DFT results

formula	symmetry	functional	k_film(248 nm)	film refractive index at 248 nm
Sc3PtSi3	Pnma	r²SCAN, with independent particles	2.20	2.32
HfVBr6	R3	r²SCAN+U with the gap of HSE06, with independent particles	0.76	2.63
NiAsSe	P213	r²SCAN, with independent particles	2.32	1.85